Within r2SCAN with HSE06 band edges, a nitrogen-on-oxygen substitution in double perovskite Ca2MgWO6 (4e Wyckoff site, (x, y, z) = (0.26, 0.72, 0.45)) (remark: further charges may be stable) is found to have a (2+/3+) triple donor level above the valence band of 1.10 eV, a (2+/3+) triple donor level below the conduction band of 3.75 eV, a (0/2+) transition level above the valence band of 1.89 eV, a (0/2+) transition level below the conduction band of 2.96 eV, a (-/0) acceptor level above the valence band of 1.97 eV and a (-/0) acceptor level below the conduction band of 2.88 eV. monoclinic Fe2VO4 in P2_1/m, monoclinic was studied in r2SCAN+U (remark: the magnetic order is undecided), where its magnetic moment per atom equals 0.71 μ_B/atom. Experiment gives Fe2VO4 (spinel, Fd-3m) a saturation moment per atom of 0.103 μB. Within r²SCAN, RuPdAs in F-43m is found to have an interband part of Im ε(ω) at a photon energy of 3 eV of 10 and an interband part of Im ε(ω) at a photon energy of 5 eV of 8.3. Within r2SCAN+rVV10, monoclinic Cs2Sn2SeS2 in C2/m, monoclinic is found to have a Cs-site V_zz of -7.32 ×10²¹ V/m², an asymmetry parameter of the electric field gradient at Cs of 0.84, a size of the Cs NMR quadrupolar coupling C_Q of 0.607 MHz, a highest Cs NQR frequency of 0.120 MHz, a Sn-site V_zz of -7.52 ×10²¹ V/m² and an asymmetry parameter of the electric field gradient at Sn of 0.31.